First-principles data

Q: What does r2SCAN meta-GGA give for Sr2PdPt3Ga4 in P-4m2?
A: The DOS at the Fermi level (SOC included) is 0.44 per eV per atom.

Task: estimate the r2SCAN meta-GGA result for the point defect Cr_Si in a-SiN (atomic ratio Si:N = 42.9:57.1) (site-averaged value, EF = Ev, elemental references Cr (bcc, A2) and Si) (remark: the same calculation in HSE06 failed its lab check in oxides; a learned potential made the glass).
Answer: defect formation energy (q = +1) 2.11 eV, defect formation energy (q = 0) 2.22 eV, defect formation energy (q = -1) 3.69 eV and defect formation energy (q = -2) 6.42 eV

Task: estimate the r2SCAN meta-GGA result for K2IrCl5·H2O in Pnma.
Answer: effective hole mass parallel to b 4.2 m_e, hole effective mass along the a axis 6.8 m_e and effective hole mass along the crystallographic c axis 9.1 m_e

Q: What does r2SCAN meta-GGA give for AgBiZrS4 in Imma?
A: The average volume per atom is 24.3 Å3/atom.

Task: estimate the r2SCAN meta-GGA result for Ti4PtBi2 in I4/mcm.
Answer: magnetic moment per atom 0.57 μ_B/atom

Measurements on MgSe (zinc blende, F-43m) find a band gap of 4.05 eV (300 K).
Q: What does DFT-LDA give for MgSe in P4/nmm?
A: The theoretical energy gap is 1.78 eV.

Task: estimate the r2SCAN meta-GGA result for Pb2ZrTaO6 in Fm-3m.
Answer: Poisson's ratio (Voigt–Reuss–Hill average) 0.386, longitudinal acoustic velocity (polycrystalline average) 5.130 km/s, S-wave velocity of the polycrystalline material 2.209 km/s and ΘD (elastic) 309.3 K

Q: What does an optimally tuned hybrid (PBE-based) give for AgMgCl3 in R-3?
A: The tuned short-range exact-exchange mixing parameter is 41.1 % and the Wannier function spread (tuning orbital) is 0.73 Å².